Task: estimate the r2SCAN+U result for K2NiF5 [P4/mmm].
Answer: magnetic moment 0.00 μB/formula unit

Task: estimate the r²SCAN result for ReCoCu2AuGe [Pmma] (remark: the magnetic order is undecided).
Answer: total spin moment per formula unit 1.10 μB

Task: estimate the HSE result for Lu2IrCrO8 [Cmmm, No. 65] (remark: another spin order may be lower).
Answer: net moment per formula unit 3.0 μB

Task: estimate the r2SCAN+rVV10 result for Li3NbS4 [I41/amd, No. 141].
Answer: total spin moment 0.00 μB per formula unit

Q: What does r²SCAN give for La5Pb3Ge [P63/mcm, No. 193]?
A: The net magnetic moment is 0.00 μB/formula unit.

Q: What does r2SCAN+rVV10 give for InGeAsS [P63mc, No. 186]?
A: The net magnetic moment is 0.00 μB per formula unit.

Task: estimate the r²SCAN result for Ag2MgHfO4 [Pbcn].
Answer: magnetic moment per formula unit 0.00 μB

Q: What does GGA-PBEsol give for V2AgPd5 [I4/mmm, No. 139] (remark: not the ground state)?
A: The net moment is 3.41 μB/formula unit.

Task: estimate the r2SCANh result for Zn8HfGe7Te8O48 [P312, No. 149].
Answer: net magnetisation per formula unit 0.00 μ_B

Task: estimate the HSE06+D3 result for tin selenohypodiphosphate [R-3, No. 148].
Answer: magnetic moment 0.00 μB/formula unit

Task: estimate the r²SCAN result for Ta7Si2N10 [P63/mmc] (remark: the magnetic order is undecided).
Answer: total magnetic moment per formula unit 0.58 μB

Q: What does r2SCAN+rVV10 give for TcHg8As7P8 [P1, No. 1]?
A: The total magnetic moment is 0.00 μB/formula unit.